Simulation summary

Q: What does r²SCAN+U give for Ba4YbMn3O12 (space group R-3m)?
A: The E_form is -2.68 eV atom⁻¹.

Task: estimate the r²SCAN result for cubic NiMn2Ge (space group No. 216).
Answer: E_form -0.19 eV atom⁻¹